* Cs2Li2SrF7 (C2/m, #12): r2SCAN shortest Li–F bond length 1.94 angstrom, shortest Sr–F bond length 2.57 angstrom, shortest Cs–F bond length 2.86 angstrom
* reznitskyite (CaMgVO4F): r2SCAN CBM effective mass 5.90 m₀
* BaZr(AsO4)2 (P-3): r2SCAN distance to the convex hull 14 meV per atom, cohesive energy of the solid 5.39 eV/atom, mass density 4.47 g cm⁻³
* In3AsS2 (Immm): PBEsol (remark: without LO-TO splitting) ω_max(Γ) 214 cm^-1